Calculated properties

r2SCAN+U run on barium calcium molybdenum oxide (Ba4CaMo3O12) in Immm, orthorhombic finished: energy above the convex hull = 18 meV per atom, D_calc = 6.26 g/cm^3
r2SCAN+rVV10 run on Li3(SO3)(OH) in P21/m finished: energy above the convex hull = 41 meV per atom, cohesive energy per atom = 4.26 eV per atom, D_calc = 2.16 g/cm^3
r²SCAN run on La2N2Te in C2/c finished: energy above the convex hull = 32 meV per atom, cohesive energy per atom = 5.48 eV per atom, D_calc = 6.53 g/cm^3, DFT+SOC formation energy = -1.532 eV per atom
r2SCAN+U run on sodium barium iron fluoride (NaBaFe2F9) in P21/c, monoclinic finished: energy above the convex hull = 0.0 meV per atom, D_calc = 4.22 g/cm^3
r2SCAN+U run on Fe5Li4Sb3O16 in Cm, monoclinic finished: energy above the convex hull = 62 meV per atom, D_calc = 5.00 g/cm^3, DFT+SOC formation energy = -1.783 eV per atom
r2SCAN+rVV10 run on Bi2Sb2Po3Se3 in R3m finished: energy above the convex hull = 1 meV per atom, cohesive energy per atom = 2.86 eV per atom, D_calc = 7.99 g/cm^3, DFT+SOC formation energy = -0.177 eV per atom
r²SCAN run on Mg14CdZnO16 in P4/mmm finished: energy above the convex hull = 37 meV per atom, cohesive energy per atom = 4.99 eV per atom, D_calc = 4.17 g/cm^3
r2SCAN+U+rVV10 run on calcium iron iodide (CaFe2I8) in C2/m, monoclinic finished: energy above the convex hull = 84 meV per atom, D_calc = 4.32 g/cm^3, DFT+SOC formation energy = -0.645 eV per atom
r²SCAN run on LaMoN3 in Ama2 finished: energy above the convex hull = 18 meV per atom, cohesive energy per atom = 5.87 eV per atom, D_calc = 5.65 g/cm^3
r²SCAN run on magnesium protactinium uranium oxide (MgPaUO6) in P-31c, trigonal finished: energy above the convex hull = 38 meV per atom, cohesive energy per atom = 6.90 eV per atom, D_calc = 8.03 g/cm^3, DFT+SOC formation energy = -3.529 eV per atom
r2SCAN+rVV10 run on B18H16S2 in P21/c, monoclinic finished: energy above the convex hull = 75 meV per atom, cohesive energy per atom = 4.45 eV per atom, D_calc = 1.24 g/cm^3
r2SCAN+rVV10 run on frolovite (CaB2O8H8) finished: energy above the convex hull = 19 meV per atom, cohesive energy per atom = 4.73 eV per atom, D_calc = 2.31 g/cm^3 [experiment: density 2.14 g/cm³ (frolovite, measured specific gravity)]